First-principles data

GaIn₃S₆ (space group R3, rhombohedral)
functional: HSE06
cell volume V (hexagonal axes): 632.1 Å³
number of atoms in the cell: 30

Si7C (space group I-42m)
functional: r2SCAN
conventional cell volume: 274.1 Å³
number of atoms in the cell: 16